Calculated properties

DFT-r2SCAN gives Mg4Ag5In (space group P4/mmm) an energy above the convex hull of 18 meV per atom, an E_coh per atom of 2.54 eV atom⁻¹, an electronic DOS g(E_F) of 0.27 per eV per atom, a band-structure Sommerfeld coefficient γ_band of 6.3 mJ/(mol K²) and a density of 6.77 g/cm³.
r2SCAN, harmonic, at constant volume predicts that orthorhombic Ca3MgPd2Ag (space group Cmcm, No. 63) has a r2SCAN harmonic phonon heat capacity at 298 K of 167.3 J/(mol K).
r2SCAN+rVV10 predicts that tetragonal SrLaSe2 (space group P4/mmm, No. 123) has an energy above the convex hull of 38 meV per atom, an E_coh per atom of 5.19 eV atom⁻¹, an electronic DOS g(E_F) of 0.36 per eV per atom, a band-structure Sommerfeld coefficient γ_band of 3.40 mJ/(mol K²) and a density of 5.52 g/cm³.
DFT-r2SCAN gives D019 Co3Pt (space group P63/mmc, No. 194) a C_v(50 K) of 20.0 J/(mol K), a C_v(100 K) of 56.0 J/(mol K), a C_v(200 K) of 84.8 J/(mol K), a C_v(298 K) of 92.4 J/(mol K), a C_v(600 K) of 98.0 J/(mol K) and a C_v(1000 K) of 99.2 J/(mol K).
PBEsol+DMFT gives tetragonal Rh2InSn (space group P4/mmm, No. 123) a Sommerfeld coefficient γ of 4.904 mJ/(mol K²).
r2SCAN+rVV10 predicts that rhombohedral Y8GeSb4Se3 (space group R-3m, No. 166) has an energy above the convex hull of 23 meV per atom, an E_coh per atom of 5.27 eV atom⁻¹, an electronic DOS g(E_F) of 0.24 per eV per atom, a band-structure Sommerfeld coefficient γ_band of 8.8 mJ/(mol K²), a density of 5.83 g/cm³ and a spin-orbit-corrected formation energy per atom of -1.639 eV atom⁻¹.
PBEsol+DMFT gives trigonal NiPTe (space group P3m1, No. 156) a Sommerfeld coefficient γ of 2.979 mJ/(mol K²).
DFT-r2SCAN predicts that monoclinic La8PtAu2 (space group C2/m, No. 12) has an energy above the convex hull of 38 meV per atom, an E_coh per atom of 4.56 eV atom⁻¹, an electronic DOS g(E_F) of 0.82 per eV per atom, a band-structure Sommerfeld coefficient γ_band of 21.3 mJ/(mol K²), a density of 8.32 g/cm³ and a spin-orbit-corrected formation energy per atom of -0.570 eV atom⁻¹.
DFT-r2SCAN predicts that tetragonal BaCuGe3 (space group I4mm, No. 107) has an energy above the convex hull of 35 meV per atom, an E_coh per atom of 3.88 eV atom⁻¹, an electronic DOS g(E_F) of 0.19 per eV per atom, a band-structure Sommerfeld coefficient γ_band of 2.20 mJ/(mol K²) and a density of 6.56 g/cm³.
r2SCAN+rVV10 predicts that amorphous Si0.52Al0.3Y0.18O1.76 (remark: a learned potential made the glass) has a S_vib(300 K) of 1.80 k_B per atom and a zero-point vibrational energy (ZPVE) of 93.5 meV per atom.
DFT-r2SCAN gives trigonal GdAl2Si2 (space group P-3m1, No. 164) an energy above the convex hull of 0.0 meV per atom, an E_coh per atom of 4.52 eV atom⁻¹, an electronic DOS g(E_F) of 0.35 per eV per atom, a band-structure Sommerfeld coefficient γ_band of 4.05 mJ/(mol K²) and a density of 4.38 g/cm³.
DFT-r2SCAN predicts that orthorhombic La2RhCu3 (space group Pmm2, No. 25) has an energy above the convex hull of 41 meV per atom, an E_coh per atom of 4.50 eV atom⁻¹, an electronic DOS g(E_F) of 0.64 per eV per atom, a band-structure Sommerfeld coefficient γ_band of 9.00 mJ/(mol K²) and a density of 7.57 g/cm³.